First-principles data

Formula; Space group; Theory; Result
orthorhombic CeHf₂MoO₈; Cmmm; r²SCAN+U; "ΔE_hull 114 meV per atom; crystal density 7.63 g/cc"
orthorhombic Sr₃CrAs₃; Cmce; r²SCAN+rVV10; "ΔE_hull 28 meV per atom; cohesive energy 3.78 eV atom⁻¹; crystal density 4.50 g/cc"
TeSe; Fddd; r²SCAN+rVV10; "ΔE_hull 185 meV per atom; cohesive energy 2.43 eV atom⁻¹; crystal density 4.17 g/cc; spin-orbit-corrected formation energy per atom 0.166 eV atom⁻¹"
monoclinic RbPb₂MoF₈; P2/m; r²SCAN+U; "ΔE_hull 46 meV per atom; crystal density 6.14 g/cc; spin-orbit-corrected formation energy per atom -2.634 eV atom⁻¹"